Computed values

Nb3Si2 (P4/mbm), at 600 K
functional: DFT-r2SCAN
force from third-order IFCs as % of that from second-order IFCs at classical thermal displacements: 16
percentage contribution of four-phonon processes to the scattering of heat-carrying phonons: 8
coherences' conductivity κC as a percentage of total lattice thermal conductivity: 2

Ag2In2SeS3 (C2), (110) face, outermost layer Ag, subsurface S and Ag, from the bulk band edges
functional: DFT-HSE06
E_vac − E_VBM: 6.28 eV

LiYW2O8 (P2/c), valence-band holes
functional: r²SCAN with spin–orbit coupling
Seebeck coefficient S at T = 300 K and doping concentration 1e+18 cm⁻³: 666 μV K⁻¹
Seebeck coefficient S at T = 300 K and doping concentration 1e+19 cm⁻³: 468 μV K⁻¹
Seebeck coefficient S at T = 300 K and doping concentration 1e+20 cm⁻³: 274 μV K⁻¹
Seebeck coefficient S at T = 300 K and doping concentration 1e+21 cm⁻³: 108 μV K⁻¹

Cu2GaAlSe4 (I-4), at 600 K
functional: DFT-r2SCAN
frequency at which the normalised accumulated lattice thermal conductivity reaches 50%: 29 cm⁻¹
frequency at which the normalised accumulated lattice thermal conductivity reaches 90%: 61 cm⁻¹

V3W5Cu2 (Pbcm)
functional: DFT-r2SCAN
remark: the magnetic order is undecided
maximum local moment m_max: 0.86 μ_B
μ0M: 0.04 T
abs((N_↑ − N_↓)/(N_↑ + N_↓)) at EF: 9 %
E(lowest non-FM order) − E(FM): 1 meV per magnetic atom

O1-NiO2 (P-3m1), +0.8% uniaxial strain along [1-100]
functional: HSE06+D3
lowest Γ-point phonon frequency excluding acoustic modes (imaginary reported as negative): 571.5 cm⁻¹

Ag3In3TeSe5 (Cm)
functional: optB88-vdW
remark: doubtful: it includes the strain energy of another functional's geometry
enthalpy of mixing ΔH_mix from the R-3m end members AgInSe2 and AgInTe2: 5.013 meV atom⁻¹

C10H8CdCl2I2N2 (P2_1/c)
functional: r²SCAN+rVV10
mean Bader effective charge QB of N: -1.33 e
mean Bader effective charge QB of H: 0.10 e
mean Bader effective charge QB of Cd: 1.03 e
mean Bader effective charge QB of C: 0.23 e
mean Bader effective charge QB of I: -0.53 e
mean Bader effective charge QB of Cl: -0.23 e

AgCd2InS4 (Cm)
functional: r²SCAN+rVV10 and r²SCAN
Fröhlich coupling constant α for electrons: 0.477
Eb (electron polaron): 15 meV
electron-polaron mass m_pol: 0.15 m₀
dimensionless Fröhlich hole–phonon coupling constant: 1.32
polaron binding energy Ep (holes): 41 meV
mean LO phonon frequency ωLO: 31 meV

UH4C8O6 (P-1)
functional: r²SCAN+rVV10
elastic modulus c45: 23.5 GPa
elastic modulus c46: -16.0 GPa
elastic modulus c56: -10.8 GPa

MnNbO3F (P2_1/m)
functional: r²SCAN+U
average spin moment per Mn atom including induced moments: 5 μ_B

CuPt2S4 (P2/m)
functional: DFT-r2SCAN
Frohlich mass (hole): 0.85 m₀
Frohlich mass (electron): 0.29 m₀

CdAl2TeO6 (C2/c)
functional: DFT-r2SCAN
nearest-neighbour Al–O distance: 1.74 angstrom
nearest-neighbour Te–O distance: 1.96 angstrom
nearest-neighbour Cd–O distance: 2.20 angstrom

Mg6Sn2Si (Immm)
functional: HSE06 with spin–orbit coupling
intrinsic carrier concentration at 300 K: 5.3e+16 cm^-3
intrinsic carrier concentration at 600 K: 3e+18 cm^-3
intrinsic carrier concentration at 900 K: 1.6e+19 cm^-3

PaCoGeH (P-6m2)
functional: DFT-r2SCAN
volume-normalised absorption cross-section of a small spherical particle in water over 400–700 nm: 13 μm²/μm³
volume-normalised absorption cross-section of a small spherical particle in water over 700–1350 nm: 2.9 μm²/μm³

Be10O7N2 (R3m)
functional: DD-RSH-CAM
calculated band gap Eg: 7.36 eV

Co3InGe2 (P6/mmm)
functional: DFT-r2SCAN
In quadrupolar coupling constant CQ (absolute value): 751 MHz
highest In NQR frequency: 125 MHz
main component Vzz of the EFG tensor at Ge: -14.6 ×10²¹ V/m²
quadrupole asymmetry parameter for germanium: 0.05
Ge quadrupolar coupling constant CQ (absolute value): 69.3 MHz
highest Ge NQR frequency: 11.5 MHz

CaSiO2S (P4mm)
functional: MACE-MPA-0 (machine-learned potential)
lowest Γ-point phonon frequency excluding acoustic modes (imaginary reported as negative): 185.8 cm⁻¹

K2AcRhO5 (Immm)
functional: DFT-r2SCAN
main component Vzz of the EFG tensor at Ac: 34.9 ×10²¹ V/m²
quadrupole asymmetry parameter for actinium: 0.89

Ti5S2 (C2/c)
functional: DFT-r2SCAN
volume-normalised absorption cross-section of a small spherical particle in water over 400–700 nm: 15 μm²/μm³
volume-normalised absorption cross-section of a small spherical particle in water over 700–1350 nm: 4.5 μm²/μm³

Nb9VO25 (I-4)
functional: DFT-r2SCAN
mean Nb Bader volume: 9.3 Å3
mean V Bader volume: 7.3 Å3
mean O Bader volume: 15.0 Å3

La4BiTeSe2 (P2/m)
functional: r²SCAN+rVV10
free-carrier plasma energy without interband screening: 2.91 eV
minimum unscreened plasma energy over polarizations: 2.61 eV
lowest-energy plasmon: 10.93 eV
solar energy absorption of an opaque layer: 58 %
daylight transmittance of a 10 nm film: 56 %
hyperbolic window width: 0.00 eV

shandite Rh3Sn2S2 (R-3m), S diffusion via vacancies, path: the easiest that leads in all three directions
functional: r²SCAN on a learned potential's paths
energy barrier for 3D migration: 2.83 eV

AgCrS2 (R3m), (10-17) face
functional: DFT-r2SCAN
surface energy σ: 0.65 J/m2